[AM05] Mg4ZnS5 [R-3m]: unit cell volume (hexagonal axes) = 513.6 Å³, number of formula units Z = 3, volume per atom = 17.12 Å³
[r2SCAN meta-GGA] Cd₃Hg₂STe₄ [#1]: unit cell volume = 331.3 Å³, number of atoms in the cell = 10
[HSE06 hybrid DFT] Nb₈CuNi₃ [#12]: unit cell volume (24 atoms) = 368.9 Å³
[PET-OMAD-S+D3(BJ) (machine-learned potential)] InAlS₂Se [#36]: unit cell volume (20 atoms) = 439.9 Å³
[r²SCAN+U+rVV10] orthorhombic CuGeO₃ [#51]: unit cell volume (10 atoms) = 116.4 Å³
[GGA-PBEsol] Bi₄O₇ [#2]: unit cell volume = 338.0 Å³, number of atoms in the cell = 22, volume per atom = 15.37 Å³
[HSE12] AcSCl [#216]: unit cell volume = 347.2 Å³, number of formula units Z = 4
[r2SCAN meta-GGA] tetragonal BaTiO3 [P4mm]: unit cell volume = 64.90 Å³, number of formula units Z = 1, volume per atom = 12.98 Å³
[r²SCAN+SOC] YSeF [#194]: unit cell volume (6 atoms) = 109.8 Å³, volume per atom = 18.30 Å³
[HISS+SOC] ZrNb₂C₂ [#71]: unit cell volume = 138.4 Å³, number of formula units Z = 2
[GGA-PBEsol] KTiS2 [R3m]: unit cell volume (hexagonal axes, Z = 3) = 237.3 Å³, volume per atom = 19.78 Å³
[r²SCAN+rVV10] beta-Zn₂V₂O₇ [#12]: unit cell volume = 262.7 Å³, number of formula units Z = 2
[r²SCAN+rVV10] K₂NpO₂Br₄ [#12]: unit cell volume = 501.5 Å³, number of atoms in the cell = 18
[GGA-PBE] SiONH [#46]: unit cell volume = 191.8 Å³, number of formula units Z = 4
[Stillinger-Weber (force field)] CdHg₂Te₃ [#156]: unit cell volume = 202.8 Å³, number of formula units Z = 1
[r²SCAN+rVV10] Sc₄RuCu₂Zn [#166]: unit cell volume (hexagonal axes, 24 atoms) = 407.6 Å³